DFT results

With optB86b-vdW, we obtain for Mn2ZnAs2 in No. 164 a Mn spin magnetic moment ms of 3.15 μB.